First-principles data

[PBEsol+D3(BJ)] Ca3PBr3 (No. 221), Cu incorporated on the Ca sublattice (Cu_Ca), 8.33% Cu (remark: doubtful: the moment doesn't fit the electron count, so bands are partly filled on this k-mesh): calculated largest gap near EF = 1.751 eV, calculated highest occupied to lowest unoccupied eigenvalue gap = 0.000 eV
[r²SCAN with HSE06 band edges] La2SiO5 (No. 15), O vacancy defect (Vac_O), site 4e at 0 0.25 0.25, in the growth that favours it most (remark: further charges may be stable): E_form (EF at midgap) = -0.54 eV
[GGA-PBEsol] Ru2CuAl3 (No. 65): volume per atom = 13.0 Å^3/atom
[r²SCAN] Sr2GaGe (No. 11): reflectance at a wavelength of 450 nm = 45 %, reflectance at a wavelength of 550 nm = 44 %, reflectance at a wavelength of 633 nm = 44 %, reflectance at a wavelength of 650 nm = 42 %
[HSE] ordered Sc0.125Al0.75Ga0.125N (No. 156): calculated smallest direct gap = 4.319 eV, reciprocal of the direction-averaged inverse hole effective mass = 0.791 m_0, median optical transition energy = 9.732 eV
[r²SCAN] Mg18Ti6O23 (No. 47), neutral Ti vacancy defect (Vac_Ti), Ti-rich: formation energy = 0.74 eV
[r²SCAN+SOC] Ta2Pt3S8 (No. 55) (remark: The undoped crystal's own electrons and holes change the coefficient by 10 μV/K or more up to 10¹⁸ per cm³ at 600 K and up to 10¹⁹ at 900 K, and the second set's often at heavier doping and lower temperature too. Those values, of which some even have their sign reversed, hang on the gap, and on giving electrons and holes the same relaxation time. r2SCAN usually makes a gap too narrow): Seebeck coefficient S of the undoped material at 600 K = -360 μV K⁻¹, Seebeck coefficient S of the undoped material at 900 K = -315 μV K⁻¹
[r²SCAN] Zr3Pd2Zn9 (No. 71): ΔEf = -0.39 eV atom⁻¹
[r²SCAN] SrHfGe2O7 (No. 5): calculated SOC-corrected minimum direct gap = 4.54 eV
[rVV10+SOC] L12 MnNi3 (Pm-3m): net magnetization = 1.18 μB per atom [experimental value: saturation moment per atom = 1.1 μB (Cu3Au type, 0 K, ordered)]
[DFT-LDA] ordered Ge0.625Si0.375 (No. 8): calculated smallest direct gap = 0.593 eV
[HSE06+D3] CH7N7O4 (Pc), at 1.5 GPa: calculated smallest direct gap = 3.630 eV
[PBEsol+DMFT] MnCoGe (No. 194): max. long-lived d moment (PM state) = 2.747 Bohr magnetons, largest instantaneous d-shell moment m_inst = 3.092 Bohr magnetons
[r²SCAN] MgIn2O4 (P4122): conduction-band density-of-states effective mass = 0.25 m_0, effective density of states for electrons at T = 300 K = 3.1e+18 cm⁻³, E_CB2 − E_CB1 = 2.56 eV, hole eff. mass = 3.6 m_0, hole density-of-states effective mass = 9.2 m_0, effective density of states in the valence band at 300 K = 7e+20 cm⁻³
[r²SCAN+rVV10] glassy Se50Ge25Te17Sb8 (remark: a learned potential made the glass): density (d) = 4.655 g/cc, modulus of elasticity in tension = 18.2 GPa, mean coordination number = 2.62, bond length (mean) = 2.492 Å, energy of formation ΔEf = -0.142 eV atom⁻¹
[r²SCAN+U] CuIrAsO6 (No. 15): ΔEf = -1.02 eV atom⁻¹
[r²SCAN] Zr2Os3Zn(10-12) surface (No. 194): vacuum work function = 3.88 eV
[HSE06+SOC] AgInTeS (No. 9): σ/τ at zero doping and T = 600 K = 7.3e-05 ×10¹⁸ per Ω m s, σ/τ at zero doping and T = 900 K = 0.0053 ×10¹⁸ per Ω m s
[r²SCAN+rVV10] Rb3CuHg2Cl8 (No. 164): valence-band separation Ev1 − Ev2 = 0.00 eV
[r²SCAN+rVV10] C7H16AgN3O4 (No. 2): volume per atom = 8.0 Å^3/atom
[DD-RSH-CAM] GaAl2N3 (No. 9), N-on-Ga antisite defect (N_Ga): (2+/+) double donor level above the valence band = 1.68 eV, (2+/+) double donor level below the conduction band = 3.67 eV, (+/0) donor level above the valence band = 2.67 eV, (+/0) donor level below the conduction band = 2.67 eV, (0/-) acceptor level above the valence band = 3.02 eV, (0/-) acceptor level below the conduction band = 2.32 eV
[HSE] ordered Mg0.2Zn0.8S0.4Se0.6 (No. 160): lowest optical phonon frequency at Γ (imaginary shown as negative) = 37.60 cm⁻¹
[r²SCAN] MnPd6Cu (Fm-3m): relative change in magnetic moment per unit volumetric strain, (dM/M)/(dV/V) = 0.31, bulk modulus = 168 GPa
[r²SCAN+SOC] SmPdAs (No. 186), hole carriers (remark: The undoped crystal's own electrons and holes change the coefficient by 10 μV/K or more up to 10²⁰ per cm³ at 300 K, up to 10²⁰ at 600 K and up to 10²¹ at 900 K, and the second set's often at heavier doping and lower temperature too. Those values, of which some even have their sign reversed, hang on the overlap, and on giving electrons and holes the same relaxation time. r2SCAN can close a real gap. In the DFT code and without spin-orbit coupling, HSE06 gives these bands no gap): thermopower at 900 K for a doping level of 1e+18 cm⁻³ = -7 μV K⁻¹, thermopower at 900 K for a doping level of 1e+19 cm⁻³ = -7 μV K⁻¹, thermopower at 900 K for a doping level of 1e+20 cm⁻³ = -2 μV K⁻¹, thermopower at 900 K for a doping level of 1e+21 cm⁻³ = 34 μV K⁻¹
[r²SCAN+rVV10] PbTe0.743S0.257 (No. 225), random substitutional alloy: heat of mixing = 26.4 meV/atom, regular-solution interaction parameter = 0.276 eV per shared site, theoretical density = 7.98 g/cc, relative volume deviation from Vegard's law = 0.8 %
[r²SCAN+rVV10] C8H9NO5S (No. 2): elastic modulus c44 = 16.0 GPa, elastic modulus c55 = 5.7 GPa, elastic modulus c66 = 3.3 GPa, elastic modulus c14 = 1.0 GPa, elastic modulus c15 = 0.7 GPa, elastic modulus c16 = 0.8 GPa
[r²SCAN+rVV10 with HSE06 band edges] bilayer with Ca(OH)2 on top of Mo0.75W0.25S2 (remark: this method failed a lab check: barrier for holes): valence band offset Ev(Mo0.75W0.25S2) − Ev(Ca(OH)2) = -0.0142 eV
[r²SCAN+rVV10] chalcopyrite LiInTe2: calculated minimum vertical gap between the valence and conduction bands = 1.93 eV, calculated E_gap with SO coupling = 1.68 eV [experimental value: band gap = 1.5 eV (tetragonal, direct), band gap = 1.46 eV (chalcopyrite)]
[r²SCAN] YSbO3 (R3m): E_hull = 120 meV/atom, E_coh = 5.63 eV atom⁻¹, theoretical density = 4.84 g/cc, formation energy E_f calculated with spin–orbit coupling (SOC) = -2.590 eV atom⁻¹
[r²SCAN+rVV10 with HSE06 band edges] Ag2GeTeS2 (No. 44), Al incorporated on the Ge sublattice (Al_Ge), in the growth that favours it most: defect formation energy at the valence band maximum (q = 0) = 1.32 eV, defect formation energy at the valence band maximum (q = -1) = 1.36 eV
[PBEsol+SOC] Pt5HgP (No. 123): plasma energy ħω_p = 3.8 eV, root mean square electron velocity on the Fermi surface = 0.43 ×10⁶ m/s, total density of states at EF (spin up + spin down) = 0.46 per eV per atom, electron-phonon interaction constant λel-ph = 0.28, transport e-ph coupling strength (λtr) = 0.27, phonon energy at which the cumulative transport electron-phonon coupling reaches half its total = 10 meV
[r²SCAN+rVV10] C15H10BF2NO (P-1): effective mass of electrons = 4.80 m_0